| crystal | space group | functional | result |
|---|---|---|---|
| Pb4Zr3TiO12 | #6 | r2SCANh | unit cell volume 282.2 Å³; number of atoms in the cell 20 |
| Si3C5 | #215 | r2SCAN | unit cell volume 73.52 Å³; number of atoms in the cell 8 |
| Zr5Pb3Sb | P63/mcm | PBEsol | volume of the conventional unit cell 403.6 Å³; number of formula units Z 2 |
| Li2CrF4 | #124 | r2SCAN+U | cell volume 199.1 Å³; number of formula units Z 2 |